crystal	space group	theory	remark	energy of mixing from Ac4Cu4O4SeS3 and Ac4Ag4O4SeS3 in the I4mm structure [meV/atom]
orthorhombic Ac4Ag2Cu2O4S3Se	#42	HSEsol	doubtful: it includes the strain energy of another functional's geometry	22.16